Crystal  Symmetry  Method  Remark  Result
iridium monoboride  P4/nmm  PBEsol  -  unit cell volume 42.13 Å³; number of atoms in the cell 4
GdCo₃Ni₂  Cmmm  MACE-MPA-0 (machine-learned potential)  not the ground state  unit cell volume 166.3 Å³; number of formula units Z 2; volume per atom 13.86 Å³
omega-elemental tantalum  -  r2SCAN  -  conventional cell volume (3 atoms) 55.54 Å³
Zn₂Al₃InSe₈  C2  PBEsol  -  unit cell volume (28 atoms) 679.1 Å³; volume per atom 24.25 Å³
h-boron nitride  -  GFN1-xTB (tight binding)  -  unit cell volume 36.76 Å³; number of formula units Z 2
Ag₆CS  P-6m2  PBEsol  -  cell volume V (8 atoms) 130.1 Å³
Al₇Te₁₀  R32  r²SCAN+rVV10  -  conventional cell volume (hexagonal axes, Z = 6) 3279 Å³
La₃Sn  Pm-3m  r2SCAN  -  unit cell volume 128.6 Å³; number of formula units Z 1